HfPtAu intermetallic (P4/mmm, tetragonal) was studied in DFT (r2SCAN), where its average Bader volume of Hf equals 12.3 Å3, its average Bader volume of Pt equals 20.5 Å3 and its average Bader volume of Au equals 20.2 Å3.

Within r2SCAN+rVV10, Nb2 S4 Se2 Ti1 (R3m, rhombohedral) is found to have an average Bader volume of Ti of 9.6 Å3, an average Bader volume of Nb of 12.8 Å3, an average Bader volume of Se of 27.2 Å3 and an average Bader volume of S of 24.0 Å3.

BaCaZnSn intermetallic (F-43m, cubic) was studied in DFT (r2SCAN), where its average Bader volume of Ba equals 28.6 Å3, its average Bader volume of Ca equals 17.2 Å3, its average Bader volume of Zn equals 32.5 Å3 and its average Bader volume of Sn equals 49.4 Å3.

Al1 In1 Ni2 Pd2 Zr2 (P-4m2, tetragonal) was studied in DFT (r2SCAN), where its average Bader volume of Zr equals 13.3 Å3, its average Bader volume of Ni equals 16.4 Å3, its average Bader volume of Pd equals 20.7 Å3, its average Bader volume of In equals 18.1 Å3 and its average Bader volume of Al equals 9.6 Å3.